DFT results

FeIn2O4 [I41/amd, #141] was studied in r²SCAN+U, where its largest magnetic moment from the spin density integrated over an atomic sphere equals 3.41 μ_B.

Electrons in the conduction band of CaZnAsF [P4/nmm, #129] was studied in HSE06 + SOC, where its thermoelectric power at 900 K and a carrier density of 1e+18 cm⁻³ equals -616 μV/K, its thermoelectric power at 900 K and a carrier density of 1e+19 cm⁻³ equals -421 μV/K, its thermoelectric power at 900 K and a carrier density of 1e+20 cm⁻³ equals -239 μV/K and its thermoelectric power at 900 K and a carrier density of 1e+21 cm⁻³ equals -95 μV/K.

the Cr2AlC(0001) [P63/mmc]/Gd3GaO6(110) [Cmc21] interface was studied in r²SCAN+rVV10 (remark: this method failed a lab check: work of separation), where its separation work equals 1.81 J m⁻².

ordered LaSn0.75Ge0.25 [Cm, #8] was studied in r²SCAN, where its atomic volume equals 31.0 A^3/atom.

Within HISS, AgSn2 [Fm-3m, #225] (with the lattice vectors of CuSn2) (remark: doubtful) is found to have an average DOS within approximately ±0.2 eV of the Fermi level of 0.396 states/eV per atom and a mean magnitude of the group velocity on the Fermi surface of 12.71 10⁵ m/s.

PdCuAl [Cmcm, #63] was studied in r²SCAN, where its nearest-neighbour bond length d(Cu–Al) equals 2.51 Å and its nearest-neighbour bond length d(Pd–Al) equals 2.58 Å.

Within r²SCAN, La6Mg2CoRu [Fm-3m] is found to have a wavelength of the dip in reflectivity of 460 nm and a reflectance at the dip of 42 %.

InGa5Al2P8 [R3m, #160] (with the lattice vectors of InGa5Al2As8) was studied in LDA, where its calculated Eg (direct) equals 0.404 eV.

Interstitial Al in amorphous ZrO2 (mean over sites) was studied in HSE (remark: this method missed its lab check; a learned potential made the glass; only 2 of 6 sites gave a value), where its vertical level position in the gap measured from EV, charge change +2 to +3 equals 2.11 eV and its vertical (Franck–Condon) +2 → +3 transition level below the CBM equals 3.14 eV.

Sc3FeGa5 [Amm2] was studied in r²SCAN, where its bulk resistivity times mean free path along the axis where the product is largest equals 32.3 ×10⁻¹⁶ Ω m² and its transport spin polarization Pt equals -20 %.

In the lab, V (bcc, Im-3m) shows a vacancy formation energy of 2.1 eV. A neutral single vacancy in V [Im-3m, #229] (V-rich regime) was studied in r²SCAN, where its formation energy E_f equals 2.53 eV.

Within r²SCAN with HSE06 band edges, Au on Zn's site in ZnInGaO4 [R3m] (in the growth that favours it most) is found to have an E_form at the VBM (q = +3) of 1.13 eV, an E_form at the VBM (q = +2) of 0.16 eV, an E_form at the VBM (q = +1) of 0.85 eV, an E_form at the VBM (q = 0) of 2.89 eV and an E_form at the VBM (q = -1) of 5.32 eV.

Within r²SCAN+U shifted to the HSE06 gap, Pb2Mo(PO4)(P2O7) [P21/c, #14] is found to have a nb(589 nm) of 1.93, a n (λ = 589 nm, E nearly ⊥ ab) of 1.95 and a refractive index n at 3° from [100] (λ = 589 nm) of 1.97.

Within r²SCAN+U, MnP2O6 [C2/c, #15] is found to have an effective mass of electrons of 0.52 mₑ.

Within HSE, a pair made of an arsenic atom occupying a silicon lattice site and an arsenic atom occupying a silicon lattice site in alpha-quartz SiO2 [P3221, #154] (remark: shallow levels aren't counted) is found to have a most positive stable net charge of 2 e.

A neutral cadmium vacancy (site 1 of 4) in Cd4ZnS4Te [Cm, #8] (30-atom supercell) was studied in AK13, where its calculated energy separation between the highest filled and lowest empty states equals 0.000 eV.

NaSnP [P3m1, #156] was studied in r²SCAN+rVV10 shifted to the HSE06 gap, where its ordinary refractive index at 589 nm equals 4.10 and its refractive index nc at 589 nm equals 3.68.

Ru6Al5Ge [Cmmm, #65] was studied in r²SCAN, where its calculated band gap Eg equals 0.00 eV.

A (010) slab of SrPd [Cmcm, #63] (terminated by Sr over Pd) was studied in r²SCAN, where its outward relaxation of surface Sr atoms relative to the slab center equals 0.02 Å.

Li5ZnN4 [P4/m] was studied in r²SCAN, where its net magnetization equals 0.00 μB per atom.

AgAs2O6 [C2/c, #15] was studied in r²SCAN, where its energy above the ground-state hull equals 84 meV/atom, its E_coh equals 3.82 eV per atom and its ρ equals 4.60 g/cc.

PbSi3Ge4 [R3m, #160] was studied in r²SCAN, where its ρ equals 5.117 g/cc, its mean NN distance equals 2.433 Å, its a-axis lattice constant equals 4.039 Å, its c-axis lattice parameter equals 40.10 Å and its Pb-site bond length averaged over the 4 nearest neighbours equals 2.640 Å.

Mg4Ni3Sn8 [P-4m2, #115] was studied in r²SCAN, where its number of electrons in occupied 3d states per Ni atom equals 9.0, its occupied Ni 3d band centre relative to EF equals -1.93 eV, its number of electrons in occupied 5s states per Sn atom equals 1.6, its occupied Sn 5s band centre relative to EF equals -7.21 eV, its number of electrons in occupied 5p states per Sn atom equals 2.9 and its occupied Sn 5p band centre relative to EF equals -3.00 eV.

Rh4PdPt4 [I4/mmm, #139] was studied in r²SCAN, where its C11 equals 376 GPa, its C12 equals 123 GPa, its C13 equals 190 GPa, its C33 equals 331 GPa, its C44 equals 133 GPa and its C66 equals 69.8 GPa.

Within r²SCAN+rVV10, WTeSe [P-3m1, #164] (evaluated at temperature T = 300 K) is found to have an intragranular κ_lat along the a axis (grain size 100 nm) of 17 W/m·K, a lattice thermal conductivity along the b axis within a single 100 nm grain of 17 W/m·K and a grain-interior phonon thermal conductivity parallel to c at 100 nm grain size of 0.35 W/m·K.

Tl3BO3 [P63/m, #176] (evaluated at temperature T = 300 K) was studied in r²SCAN, where its third-order anharmonic force in classically sampled thermal configurations as a percent of the harmonic force equals 18.

Within r²SCAN, TiIr2 [C2/m] is found to have a bulk modulus B0 of 288 GPa.

thortveitite-type Cd2V2O7 (evaluated at temperature T = 300 K) was studied in r²SCAN, where its intragranular κ_lat along the a axis (grain size 100 nm) equals 2.5 W/m·K, its lattice thermal conductivity along the b axis within a single 100 nm grain equals 1.8 W/m·K and its grain-interior phonon thermal conductivity parallel to c at 100 nm grain size equals 2.2 W/m·K.

Within r²SCAN+rVV10, NaSrAs [P-62m, #189] (evaluated at temperature T = 600 K) is found to have a lattice thermal conductivity of 1.4 W/m·K, an isotopically pure lattice thermal conductivity of 1.4 W/m·K, a κph with boundary scattering for 100 nm grains of 1.2 W/m·K, a lattice thermal diffusivity of 0.90 mm²/s, a CV per unit volume of 1.54 MJ/(m³ K) and an anharmonic phonon line width in % of frequency (heat-capacity-weighted average) of 3.0.

Within r²SCAN+rVV10, the YZn(100) [Pm-3m]/Co(100) [Fm-3m] interface, coincidence cell 3 is found to have a separation work of 3.64 J m⁻², a shortest interfacial contact distance of 2.42 Å and a work function difference (film minus the substrate) of -0.194 eV.

Within r²SCAN, Ba2CuAgCd2S5 [Cm, #8] (+0.75% isotropic strain within the (001) plane) is found to have a min. optical phonon freq. at Γ (imag. as negative) of 44.06 cm-1.

Within r²SCAN+rVV10, C13H18BrClO3 [P21, #4] is found to have a m*_DOS (electrons) of 13 mₑ, a Nc at 300 K of 1.2e+21 cm^-3, an energy distance from the lowest conduction band to the next of 0.00 eV, a hole effective mass mh* of 19 mₑ, an effective hole mass for density of states calculations of 11 mₑ and a 300 K effective density of valence-band states NV of 9.8e+20 cm^-3.